With r2SCAN, we obtain for L12 GaPt₃ a volume of the unit cell of 60.04 Å³, a number of atoms in the cell of 4 and a volume per atom of 15.01 Å³.
With MACE-MPA-0 (machine-learned potential), we obtain for Cd₃S₂Se (Immm, No. 71) a volume of the unit cell of 261.6 Å³, a number of formula units Z of 2 and a volume per atom of 21.80 Å³.
Calculations on HgIn₃Pt₂Y₃ (P-62m, No. 189) with r2SCAN yield a volume of the unit cell (Z = 1) of 202.9 Å³.
With r2SCAN, we obtain for LaP₄Pd₆ (P-6m2, No. 187) a volume of the unit cell of 174.9 Å³, a number of formula units Z of 1 and a volume per atom of 15.90 Å³.
With PET-OMat-S+D3(BJ) (machine-learned potential), we obtain for Hg₆S₅Se (C222, No. 21) a volume of the unit cell of 636.0 Å³ and a number of atoms in the cell of 24.
Calculations on LiMg3VSi3P8 (P-4) with r2SCAN yield a volume of the unit cell of 333.0 Å³ and a number of atoms in the cell of 16.
Calculations on MnNi₅ (Cmmm, No. 65) with MEAM (force field) yield a volume of the unit cell of 134.0 Å³ and a number of atoms in the cell of 12.
With revTPSS, we obtain for L12 AlTi₃ a volume of the unit cell of 64.31 Å³ and a number of formula units Z of 1.
With r²SCAN+D3, we obtain for C15 Al₂Ca a volume of the unit cell (Z = 8) of 499.0 Å³.
With PBEsol, we obtain for N₃Sc₂Y (I4/mmm, No. 139) a volume of the unit cell (12 atoms) of 147.8 Å³ and a volume per atom of 12.32 Å³.
Calculations on CoFeSn₄ (I422, No. 97) with HSE06 (remark: doubtful) yield a volume of the unit cell (Z = 2) of 239.0 Å³.
With HSE06, we obtain for LiMgPPt (F-43m, No. 216) a volume of the unit cell (Z = 4) of 225.5 Å³.
With r2SCAN, we obtain for CsCl-type AlCo a volume of the unit cell (2 atoms) of 22.50 Å³ and a volume per atom of 11.25 Å³.
Calculations on Co2Ni3Cu (P4/mmm) with PBEsol yield a volume of the unit cell (6 atoms) of 63.19 Å³.
With PBE, we obtain for B₂Ir₇La₃ (R-3m, No. 166) a volume of the unit cell (hexagonal axes, 36 atoms) of 605.5 Å³ and a volume per atom of 16.82 Å³.
Calculations on MoNbTaW (F-43m, No. 216) with r2SCAN yield a volume of the unit cell of 268.3 Å³, a number of formula units Z of 4 and a volume per atom of 16.77 Å³.
Calculations on Mo₃N₅ (Cmcm, No. 63) with r²SCAN+rVV10 yield a volume of the unit cell (32 atoms) of 380.5 Å³.
Calculations on Pb5Cu(SeO3)4Cl4 (C2/c) with r2SCAN yield a volume of the unit cell of 1884 Å³ and a number of formula units Z of 4.
Calculations on Sc6Tl2InS3 (C2/m) with MACE-MPA-0 (machine-learned potential) yield a volume of the unit cell (Z = 2) of 509.3 Å³.
With PBEsol, we obtain for Ge₂Sc₂Te₇ (C2/m, No. 12) a volume of the unit cell of 729.7 Å³, a number of atoms in the cell of 22 and a volume per atom of 33.17 Å³.
With r²SCAN+rVV10, we obtain for F₄HgSr (Pmc2₁, No. 26) a volume of the unit cell (Z = 2) of 162.6 Å³.
Calculations on Mn₂O₃ (Cmcm, No. 63) with PBEsol yield a volume of the unit cell (Z = 8) of 425.9 Å³.
With PBEsol, we obtain for Ti2Mn2AlGa3 (I4mm) a volume of the unit cell of 223.5 Å³ and a number of atoms in the cell of 16.
Calculations on Al₃CuY (I4mm, No. 107) with r2SCAN yield a volume of the unit cell of 180.7 Å³, a number of atoms in the cell of 10 and a volume per atom of 18.07 Å³.